Computed values

MoRe3O8 [P2, no. 3] by isotropic Eliashberg theory in PBEsol -> superconducting critical temperature Tc from the isotropic Eliashberg equations 0.0 K